Crystal & Symmetry & Method & Melting point by a potential corrected by DFT [K] & Heat of fusion by a potential corrected by DFT [kJ/mol] & Change of volume on melting by a potential corrected by DFT [%] \\
\hline
Cd3ZnSe4 & P-43m & PET-MAD corrected by r²SCAN+rVV10, by thermodynamic integration & 1168 & 113.6 & -3.2 \\
Mo3ReSi8 & C2/m & PET-MAD corrected by r²SCAN, by thermodynamic integration & 2038 & 568 & 15.4 \\